IrAsS (Pca21, orthorhombic) / DFT (r2SCAN) (remark: signs depend on the cell's orientation) / SHG coefficient d32 -6.20 pm/V / SHG coefficient d33 -4.72 pm/V / SHG coefficient d31 -0.01 pm/V
HfZr4N6 (Cmcm, orthorhombic) / DFT (r2SCAN) / worst-axis resistivity scaling figure of merit ρ0 × λ 48.0 ×10⁻¹⁶ Ω m²